Calculated properties

Compound  Space group  Method  Remark  Result
cubic NaPF$_6$  Fm$\bar{3}$m  DFT-r2SCAN  -  unit-cell volume (32 atoms) 467.2 Å³; volume per atom 14.60 Å³
cubic ZnS$_2$  Pa$\bar{3}$  DFT-HSE06  -  unit-cell volume 212.0 Å³; number of formula units Z 4
Ti2V2O7  P-1  DFT-r2SCAN  -  unit-cell volume 228.1 Å³; number of formula units Z 2
hexagonal Ni$_5$Mn  P$\bar{6}$2m  HSE12s  doubtful  unit-cell volume (Z = 1) 77.88 Å³; volume per atom 12.98 Å³
GaSiO3  I41/a  DFT-r2SCAN  -  unit-cell volume 2517 Å³; number of formula units Z 32; volume per atom 15.73 Å³
CsSH  I4/m  DFT-r2SCAN  -  unit-cell volume 630.7 Å³; number of formula units Z 8
cubic FeAcO$_3$  Pm$\bar{3}$m  r2SCAN+U  -  unit-cell volume 63.05 Å³; number of formula units Z 1
tetragonal PtFeSc$_2$C  P4/mmm  DFT-r2SCAN  -  unit-cell volume (5 atoms) 75.15 Å³; volume per atom 15.03 Å³
triclinic Cu$_3$Si$_2$Bi$_3$  P1  r2SCAN+rVV10  -  unit-cell volume (Z = 10) 1742 Å³
monoclinic Al$_3$Ga$_2$InP$_2$N$_4$  Cm  DFT-PBEsol  -  unit-cell volume 344.5 Å³; number of formula units Z 2
hexagonal MoW$_2$S$_4$Se$_2$  P$\bar{6}$m2  GFN1-xTB (tight binding)  doubtful: it relaxed to a cell whose proportions differ from the given one's by over 8%  unit-cell volume 163.1 Å³; number of atoms in the cell 9; volume per atom 18.13 Å³
orthorhombic ZnTm$_2$S$_4$  Pnma  optB88-vdW  -  unit-cell volume 650.2 Å³; number of formula units Z 4
rock-salt NbC  -  SCAN  -  unit-cell volume (Z = 4) 91.05 Å³
tetragonal Al$_3$InAs$_4$  I$\bar{4}$2m  r2SCAN+rVV10  -  unit-cell volume 764.8 Å³; number of formula units Z 4
CaTaNO2  I4/mcm  MACE-MPA-0 (machine-learned potential)  -  unit-cell volume (Z = 4) 252.0 Å³; volume per atom 12.60 Å³
rhombohedral GaIn$_3$AsSb$_3$  R3m  DFT-r2SCAN  -  unit-cell volume (hexagonal axes, 24 atoms) 766.4 Å³
rhombohedral BiSbSe$_3$  R3m  MACE-MPA-0+D3(BJ) (machine-learned potential)  -  unit-cell volume (hexagonal axes) 409.3 Å³; number of formula units Z 3
NaAgAl3Si  P4/nmm  DFT-r2SCAN  -  unit-cell volume (Z = 2) 234.8 Å³
rhombohedral BaNa$_4$Sb$_2$  R$\bar{3}$m  DFT-r2SCAN  -  unit-cell volume (hexagonal axes) 663.6 Å³; number of formula units Z 3
monoclinic EuKGeS$_4$  P2$_1$  AM05  -  unit-cell volume (Z = 2) 368.9 Å³
tetragonal Hf$_2$Na$_2$O$_5$  P4/mmm  DFT (LDA)  -  unit-cell volume (Z = 1) 120.4 Å³
rhombohedral GaIn$_2$ScO$_6$  R3  SevenNet-0+D3(BJ) (machine-learned potential)  -  unit-cell volume (hexagonal axes, 30 atoms) 357.2 Å³
cubic PbOsTaLi  F$\bar{4}$3m  DFT-PBEsol  -  unit-cell volume 259.4 Å³; number of atoms in the cell 16
L12 Al$_3$Hf  Pm$\bar{3}$m  DFT-r2SCAN  -  unit-cell volume (Z = 1) 67.00 Å³
LiSb(PO4)2  C2/m  DFT-r2SCAN  -  unit-cell volume (24 atoms) 302.2 Å³
cubic RuMgDy$_4$  F$\bar{4}$3m  DFT-r2SCAN  -  unit-cell volume (96 atoms) 2541 Å³; volume per atom 26.47 Å³
orthorhombic Pd$_3$Ge$_2$  Pnma  DFT-r2SCAN  -  unit-cell volume (Z = 8) 632.4 Å³
tetragonal CdTi$_2$  I4/mmm  DFT-PBEsol  -  unit-cell volume 105.7 Å³; number of atoms in the cell 6
Cd5Se2Te3  I-4m2  DFT-PBE  -  unit-cell volume 674.3 Å³; number of formula units Z 2; volume per atom 33.71 Å³
cubic InAuMg  F$\bar{4}$3m  DFT-r2SCAN  -  unit-cell volume 268.6 Å³; number of formula units Z 4
orthorhombic AgPdTi$_4$  Cmmm  DFT-r2SCAN  -  unit-cell volume (Z = 2) 198.3 Å³
orthorhombic Sn$_2$AlLa$_3$  Pnma  DFT-r2SCAN  -  unit-cell volume 751.9 Å³; number of atoms in the cell 24